Calculated properties

## YInGa2Al2N6 (P1)
rev-vdW-DF2 results
cell volume V (12 atoms): 154.1 Å³

## AgCu2Sn4 (R-3m)
SevenNet-0 (machine-learned potential) results
volume of the unit cell (hexagonal axes): 461.7 Å³
number of atoms in the cell: 21

## CaFeAuSi2 (I-4m2)
r²SCAN results
remark: not the ground state; doubtful
unit cell volume: 176.2 Å³
number of atoms in the cell: 10

## Au2SnBi (R-3m)
r²SCAN results
unit cell volume (hexagonal axes, Z = 3): 290.0 Å³

## Mn2Sb2O7 (Fd-3m)
r²SCAN results
unit cell volume: 1050 Å³
number of atoms in the cell: 88
volume per atom: 11.93 Å³

## 3C-SiC
PBEsol+D3(BJ) results
unit cell volume (Z = 4): 81.27 Å³

## WRh2Ni (I4/mmm)
r²SCAN results
cell volume V (Z = 2): 107.0 Å³

## Ba2ZrPbO6 (P4/mmm)
PBE results
unit-cell volume (Z = 1): 157.7 Å³
volume per atom: 15.77 Å³